We ran r2SCAN+rVV10 and r2SCAN on tetragonal silver tetraiodomercurate in I-4 and found that its ν of the strongest IR band is 98 cm-1, its integrated molar absorption coefficient of the strongest IR band is 135 km/mol, its total IR intensity is 340 km/mol and its ω_LO,max is 134 cm-1.
When tetragonal Ti4Rh5In in P4/mmm is calculated with r2SCAN, the mean net atomic charge of Ti from Bader analysis is 1.47 e, the mean net atomic charge of Rh from Bader analysis is -1.27 e and the mean net atomic charge of In from Bader analysis is 0.50 e.
We ran r2SCAN+rVV10 on the (01-18) rhombohedral HgCdS2 surface in R3m (top layer CdS (out of HgCdS2), then HgCdS2 and, on the other side, top layer HgS (out of HgCdS2), then HgCdS2) and found that its mean surface excess energy per unit area is 0.52 J/m2 and its mean tensile surface stress averaged over in-plane directions is 0.2 N/m.
When orthorhombic bismuthyl nitrate in Cmme is calculated with HSE06, the computed direct band gap is 3.26 eV and the computed band gap in the presence of spin-orbit coupling is 2.88 eV.
When interstitial N in bixbyite In2O3 in Ia-3 is calculated with DD-RSH-CAM (remark: further charges may be stable), the ε(+3/+2) − E_v is 1.78 eV, the E_c − ε(+3/+2) is 1.91 eV, the ε(+2/+1) − E_v is 2.67 eV, the E_c − ε(+2/+1) is 1.02 eV, the ε(+1/0) − E_v is 3.14 eV and the E_c − ε(+1/0) is 0.56 eV.
When monoclinic Ge7Si9 in Pm is calculated with HSE06, the computed energy gap is 0.99 eV.
We ran PBEsol+DMFT at 600 K with a fixed double counting on Sm3Co2Ge3 in Cmcm (remark: 4f levels left out) and found that its magnetic-ion share of the DMFT DOS at the gap edge where that share is smaller (0 if gapless or if a wide band sets the gap) is 0.00 %.
We ran r2SCAN+rVV10 with HSE06 band edges on Se on Cd's site in HgCd3Se4 in P-43m and found that its ε(+2/+1) − E_v is 0.23 eV, its E_c − ε(+2/+1) is 0.84 eV, its ε(+1/0) − E_v is 0.40 eV and its E_c − ε(+1/0) is 0.66 eV.
When Hf3VCN3 in Pmmm is calculated with LDA (remark: doubtful), the magnetic moment is 0.17 μB per atom.
When monoclinic Tm4O4(BO3)Cl in P21/c is calculated with r2SCAN shifted to the HSE06 gap, the n (λ = 589 nm, E at 8° to a) is 1.85, the refractive index along the b axis at 589 nm is 1.90 and the 589 nm index of refraction with vibration direction nearly normal to (001) is 1.90.
We ran HSE06 on triclinic Mg11Ga18S36 in P1 and found that its formation enthalpy is -1.03 eV per atom.
When Sr2PrY2As4Br in R-3m is calculated with HSE06 (remark: 4f levels left out), the computed energy gap is 0.24 eV.